- tetragonal Li2HgBr4 [I-4, No. 82]: r2SCAN+rVV10 constant-volume specific heat capacity at 298 K 0.306 J/g·K
- hexagonal perovskite Ba5Ta4O15: DFT (r2SCAN) constant-volume specific heat capacity at 298 K 0.292 J/g·K
- triclinic LaCoN3 [P-1, No. 2]: DFT (r2SCAN) constant-volume specific heat capacity at 298 K 0.391 J/g·K
- monoclinic Co(HSeO3)2·2H2O [P21/c, No. 14]: r2SCAN+U+rVV10 constant-volume specific heat capacity at 298 K 0.697 J/g·K
- Ta2FePtSn2 [I-42d]: DFT (r2SCAN) constant-volume specific heat capacity at 298 K 0.166 J/g·K
- monoclinic BiAlS3 [P21/c, No. 14]: r2SCAN+rVV10 constant-volume specific heat capacity at 298 K 0.335 J/g·K
- Cs2NiF6 [Fm-3m]: r2SCAN+U constant-volume specific heat capacity at 298 K 0.429 J/g·K
- monoclinic Ba2Mn(OH)6 [P21/c, No. 14]: r2SCAN+U constant-volume specific heat capacity at 298 K 0.568 J/g·K
- monoclinic ZnInF5 [C2/c, No. 15]: DFT (r2SCAN) constant-volume specific heat capacity at 298 K 0.546 J/g·K
- rhombohedral Li7UO6 [R3, No. 146]: r2SCAN+U constant-volume specific heat capacity at 298 K 0.678 J/g·K
- monoclinic FeV3O8 [Cm, No. 8]: r2SCAN+U constant-volume specific heat capacity at 298 K 0.652 J/g·K
- rhombohedral MnSn(BO3)2 [R-3, No. 148]: r2SCAN+U constant-volume specific heat capacity at 298 K 0.537 J/g·K
- orthorhombic RuAsP [Pmn21, No. 31]: DFT (r2SCAN) constant-volume specific heat capacity at 298 K 0.315 J/g·K
- melilite-type Gd2Be2GeO7: DFT (r2SCAN) constant-volume specific heat capacity at 298 K 0.399 J/g·K
- monoclinic HfNF [P21/c, No. 14]: DFT (r2SCAN) constant-volume specific heat capacity at 298 K 0.276 J/g·K
- orthorhombic Rb2PbO3 [Cmc21, No. 36]: DFT (r2SCAN) constant-volume specific heat capacity at 298 K 0.311 J/g·K